| Formula | Space group | Theory | Result |
|---|---|---|---|
| Rh4Sb3Te5 | R3 | r2SCAN | density of states at the Fermi level with spin-orbit coupling 0.39 per eV per atom |
| Pd3SbTe | Pmc2_1 | r2SCAN | density of states at the Fermi level with spin-orbit coupling 0.57 per eV per atom |
| Zr12Co6Bi | Im-3 | r2SCAN | density of states at the Fermi level with spin-orbit coupling 1.13 per eV per atom |
| Am4O3Br4 | Pmm2 | r²SCAN+rVV10 | density of states at the Fermi level with spin-orbit coupling 0.92 per eV per atom |
| TmPtSi | Pnma | r2SCAN | density of states at the Fermi level with spin-orbit coupling 0.38 per eV per atom |
| Zr2AuGa3 | Cm | r2SCAN | density of states at the Fermi level with spin-orbit coupling 0.39 per eV per atom |
| Y4HfCo5 | P4/mmm | r2SCAN | density of states at the Fermi level with spin-orbit coupling 0.41 per eV per atom; E_coh (SOC) 4.70 eV atom⁻¹ |
| Hf3Zr2In | Cmmm | r2SCAN | density of states at the Fermi level with spin-orbit coupling 1.07 per eV per atom |
| BaAgZnSn2 | I-4m2 | r2SCAN | density of states at the Fermi level with spin-orbit coupling 0.31 per eV per atom |
| Ta4Ni2N | Fd-3m | r2SCAN | density of states at the Fermi level with spin-orbit coupling 0.65 per eV per atom; E_coh (SOC) 6.97 eV atom⁻¹ |
| Sr3Pd2Sb4 | C2/m | r²SCAN+rVV10 | density of states at the Fermi level with spin-orbit coupling 0.45 per eV per atom |
| HfFeSi | P-62m | r2SCAN | density of states at the Fermi level with spin-orbit coupling 0.37 per eV per atom; E_coh (SOC) 5.76 eV atom⁻¹ |
| Pt5As | C2/m | r2SCAN | density of states at the Fermi level with spin-orbit coupling 0.63 per eV per atom |
| HfMo2 | P6_3/mmc | r2SCAN | density of states at the Fermi level with spin-orbit coupling 0.54 per eV per atom |
| Hf2Co3Ir | R-3m | r2SCAN | density of states at the Fermi level with spin-orbit coupling 0.62 per eV per atom; E_coh (SOC) 5.87 eV atom⁻¹ |
| Pr3Ir4Ge13 | Pm-3n | r2SCAN | density of states at the Fermi level with spin-orbit coupling 0.37 per eV per atom |